According to r2SCAN meta-GGA, hexagonal LaHfPd4Al2 [P-6m2] has a volume-normalized absorption cross section of a small nanosphere in water (400–700 nm) of 19 μm²/μm³ and a volume-normalized absorption cross section of a small nanosphere in water (700–1350 nm) of 7.6 μm²/μm³.

According to r2SCAN meta-GGA, monoclinic NbNi2Pt2 [C2/c] has a volume-normalized absorption cross section of a small nanosphere in water (400–700 nm) of 9.0 μm²/μm³ and a volume-normalized absorption cross section of a small nanosphere in water (700–1350 nm) of 3.3 μm²/μm³.

According to r2SCAN meta-GGA, orthorhombic TiMo3B4 [Amm2] has a volume-normalized absorption cross section of a small nanosphere in water (400–700 nm) of 14 μm²/μm³ and a volume-normalized absorption cross section of a small nanosphere in water (700–1350 nm) of 4.8 μm²/μm³.

At the r2SCAN meta-GGA level, Sc5TeSe5 [C2/m] shows a volume-normalized absorption cross section of a small nanosphere in water (400–700 nm) of 7.8 μm²/μm³ and a volume-normalized absorption cross section of a small nanosphere in water (700–1350 nm) of 23 μm²/μm³.

At the r2SCAN meta-GGA level, tetragonal V3Ga [P4/mmm] shows a volume-normalized absorption cross section of a small nanosphere in water (400–700 nm) of 11 μm²/μm³ and a volume-normalized absorption cross section of a small nanosphere in water (700–1350 nm) of 3.5 μm²/μm³.

According to r2SCAN meta-GGA, Sr2Mg5Ga3 [P-4m2] has a volume-normalized absorption cross section of a small nanosphere in water (400–700 nm) of 14 μm²/μm³ and a volume-normalized absorption cross section of a small nanosphere in water (700–1350 nm) of 6.2 μm²/μm³.

According to r2SCAN meta-GGA, tetragonal NbGa2Al [I-4m2] has a volume-normalized absorption cross section of a small nanosphere in water (400–700 nm) of 5.7 μm²/μm³ and a volume-normalized absorption cross section of a small nanosphere in water (700–1350 nm) of 1.7 μm²/μm³.

At the r2SCAN meta-GGA level, orthorhombic Yb2In [Pnma] shows a volume-normalized absorption cross section of a small nanosphere in water (400–700 nm) of 23 μm²/μm³ and a volume-normalized absorption cross section of a small nanosphere in water (700–1350 nm) of 5.7 μm²/μm³.

At the r2SCAN meta-GGA level, monoclinic Sr3Pt2Sn3 [C2/m] shows a volume-normalized absorption cross section of a small nanosphere in water (400–700 nm) of 28 μm²/μm³ and a volume-normalized absorption cross section of a small nanosphere in water (700–1350 nm) of 6.5 μm²/μm³.

At the r2SCAN meta-GGA level, RhZn3 [I4/mmm] shows a volume-normalized absorption cross section of a small nanosphere in water (400–700 nm) of 16 μm²/μm³ and a volume-normalized absorption cross section of a small nanosphere in water (700–1350 nm) of 6.8 μm²/μm³.

According to r2SCAN meta-GGA, rhombohedral Sr2In17 [R-3m] has a volume-normalized absorption cross section of a small nanosphere in water (400–700 nm) of 9.0 μm²/μm³ and a volume-normalized absorption cross section of a small nanosphere in water (700–1350 nm) of 1.8 μm²/μm³.

According to r2SCAN meta-GGA, Ru2Ir [C2/m] has a volume-normalized absorption cross section of a small nanosphere in water (400–700 nm) of 5.7 μm²/μm³ and a volume-normalized absorption cross section of a small nanosphere in water (700–1350 nm) of 3.1 μm²/μm³.

According to r2SCAN meta-GGA, BaMg8Ag4 [I4/mmm] has a volume-normalized absorption cross section of a small nanosphere in water (400–700 nm) of 21 μm²/μm³ and a volume-normalized absorption cross section of a small nanosphere in water (700–1350 nm) of 2.6 μm²/μm³.

At the r2SCAN meta-GGA level, YbRu2Ge2 [I4/mmm] shows a volume-normalized absorption cross section of a small nanosphere in water (400–700 nm) of 16 μm²/μm³ and a volume-normalized absorption cross section of a small nanosphere in water (700–1350 nm) of 8.0 μm²/μm³.

At the r2SCAN meta-GGA level, NiRuSi [Pnma] shows a volume-normalized absorption cross section of a small nanosphere in water (400–700 nm) of 13 μm²/μm³ and a volume-normalized absorption cross section of a small nanosphere in water (700–1350 nm) of 5.2 μm²/μm³.

According to r2SCAN meta-GGA, tetragonal La2Ga2Al5 [P4/mmm] has a volume-normalized absorption cross section of a small nanosphere in water (400–700 nm) of 9.3 μm²/μm³ and a volume-normalized absorption cross section of a small nanosphere in water (700–1350 nm) of 3.6 μm²/μm³.

According to r2SCAN meta-GGA, RhPdAuSn [Pmmm] has a volume-normalized absorption cross section of a small nanosphere in water (400–700 nm) of 15 μm²/μm³ and a volume-normalized absorption cross section of a small nanosphere in water (700–1350 nm) of 4.0 μm²/μm³.

At the r2SCAN meta-GGA level, tetragonal CeSi2 [I41/amd] shows a volume-normalized absorption cross section of a small nanosphere in water (400–700 nm) of 15 μm²/μm³ and a volume-normalized absorption cross section of a small nanosphere in water (700–1350 nm) of 5.5 μm²/μm³.

According to r2SCAN meta-GGA, monoclinic NiBi2 [C2/m] has a volume-normalized absorption cross section of a small nanosphere in water (400–700 nm) of 12 μm²/μm³ and a volume-normalized absorption cross section of a small nanosphere in water (700–1350 nm) of 4.3 μm²/μm³.

According to r2SCAN meta-GGA, MnFeZnGa [I-4m2] has a volume-normalized absorption cross section of a small nanosphere in water (400–700 nm) of 18 μm²/μm³ and a volume-normalized absorption cross section of a small nanosphere in water (700–1350 nm) of 6.5 μm²/μm³.

At the r2SCAN meta-GGA level, tetragonal Ca2IrPt3Ge4 [P-4m2] shows a volume-normalized absorption cross section of a small nanosphere in water (400–700 nm) of 25 μm²/μm³ and a volume-normalized absorption cross section of a small nanosphere in water (700–1350 nm) of 5.1 μm²/μm³.

At the r2SCAN meta-GGA level, tetragonal Sc5Rh4Au [P4/mmm] shows a volume-normalized absorption cross section of a small nanosphere in water (400–700 nm) of 24 μm²/μm³ and a volume-normalized absorption cross section of a small nanosphere in water (700–1350 nm) of 5.3 μm²/μm³.

At the r2SCAN meta-GGA level, tetragonal ZrTaFeRu [P4mm] shows a volume-normalized absorption cross section of a small nanosphere in water (400–700 nm) of 10 μm²/μm³ and a volume-normalized absorption cross section of a small nanosphere in water (700–1350 nm) of 4.6 μm²/μm³.

According to r2SCAN meta-GGA, orthorhombic Fe3Ni4 [Immm] has a volume-normalized absorption cross section of a small nanosphere in water (400–700 nm) of 13 μm²/μm³ and a volume-normalized absorption cross section of a small nanosphere in water (700–1350 nm) of 5.2 μm²/μm³.